Calculations on p-type carriers in BaSrAs2 (#189) with r²SCAN+SOC (remark: The undoped crystal's own electrons and holes change the coefficient by 10 μV/K or more up to 10¹⁸ per cm³ at 600 K and up to 10¹⁹ at 900 K, and the second set's often at heavier doping and lower temperature too. Those values, of which some even have their sign reversed, hang on the gap, and on giving electrons and holes the same relaxation time. r2SCAN usually makes a gap too narrow. HSE06 gives these bands a gap of 0.82 eV) yield a 300 K Seebeck coefficient when doped to 1e+18 carriers per cubic centimeter of 452 μV K⁻¹, a 300 K Seebeck coefficient when doped to 1e+19 carriers per cubic centimeter of 259 μV K⁻¹, a 300 K Seebeck coefficient when doped to 1e+20 carriers per cubic centimeter of 103 μV K⁻¹ and a 300 K Seebeck coefficient when doped to 1e+21 carriers per cubic centimeter of 37 μV K⁻¹.
With HSE06 hybrid DFT, we obtain for C4H7I2NTe2 (#9) a volume per atom of 19 Å³/atom.
Calculations on Zr on Er's site in NaErS2 (R-3m) with r²SCAN with HSE06 band edges (remark: further charges may be stable) yield a number of unpaired electrons outside 4f shells in charge state +1 of 0.00 and a number of unpaired electrons outside 4f shells in charge state 0 of 1.
Calculations on CaSn2Se3 (#164) with r²SCAN+rVV10 yield a computed min. direct gap of 0.47 eV and a bandgap calculated with spin–orbit coupling (SOC) of 0.41 eV.